Simulation summary

Crystal & Space group & Theory & Result \\
\hline
Sr2Pd5Zn4 & Fmmm & r2SCAN & interband imaginary permittivity ε″ at 3 eV 8.3; interband imaginary permittivity ε″ at 5 eV 4.0 \\
MgCoNiAl & #216 & r2SCAN & interband imaginary permittivity ε″ at 0.5 eV 40; interband imaginary permittivity ε″ at 0.75 eV 24; interband imaginary permittivity ε″ at 1 eV 23; interband imaginary permittivity ε″ at 1.25 eV 29; interband imaginary permittivity ε″ at 1.5 eV 28; interband imaginary permittivity ε″ at 2 eV 16 \\
Pd2InGa & P63/mmc & r2SCAN & interband imaginary permittivity ε″ at 0.5 eV 34; interband imaginary permittivity ε″ at 0.75 eV 46; interband imaginary permittivity ε″ at 1 eV 19; interband imaginary permittivity ε″ at 1.25 eV 15; interband imaginary permittivity ε″ at 1.5 eV 19; interband imaginary permittivity ε″ at 2 eV 16 \\
ZrTiCu2 & Fm-3m & r2SCAN & interband imaginary permittivity ε″ at 0.5 eV 85; interband imaginary permittivity ε″ at 0.75 eV 58; interband imaginary permittivity ε″ at 1 eV 30; interband imaginary permittivity ε″ at 1.25 eV 20; interband imaginary permittivity ε″ at 1.5 eV 14; interband imaginary permittivity ε″ at 2 eV 9.3 \\
Ag3Te2S & Cmcm & r2SCAN+rVV10 & interband imaginary permittivity ε″ at 0.5 eV 21; interband imaginary permittivity ε″ at 0.75 eV 14; interband imaginary permittivity ε″ at 1 eV 4.4; interband imaginary permittivity ε″ at 1.25 eV 4.8; interband imaginary permittivity ε″ at 1.5 eV 5.5; interband imaginary permittivity ε″ at 2 eV 5.4 \\
Ir$_{5}$Zn$_{2}$GeB$_{2}$ & #127 & r2SCAN & interband imaginary permittivity ε″ at 3 eV 14; interband imaginary permittivity ε″ at 5 eV 10 \\
SrCaZnSn & #216 & r2SCAN & interband imaginary permittivity ε″ at 3 eV 8.5; interband imaginary permittivity ε″ at 5 eV 5.1 \\
CaMgCu$_{10}$ & #47 & r2SCAN & interband imaginary permittivity ε″ at 3 eV 7.6; interband imaginary permittivity ε″ at 5 eV 3.8 \\
V$_{6}$Mo$_{5}$Ru & #71 & r2SCAN & interband imaginary permittivity ε″ at 3 eV 26; interband imaginary permittivity ε″ at 5 eV 13 \\
Mg$_{3}$RhAg$_{2}$In$_{3}$ & #189 & r2SCAN & interband imaginary permittivity ε″ at 3 eV 14; interband imaginary permittivity ε″ at 5 eV 3.7 \\
HfIrGe & #62 & r2SCAN & interband imaginary permittivity ε″ at 3 eV 16; interband imaginary permittivity ε″ at 5 eV 11 \\
Mg$_{8}$AuAl$_{2}$ & #71 & r2SCAN & interband imaginary permittivity ε″ at 3 eV 7.4; interband imaginary permittivity ε″ at 5 eV 1.3 \\